formula, symmetry, method, average volume per atom [Å3/atom]
trigonal Ga6Ni5, P-3m1, r²SCAN, 13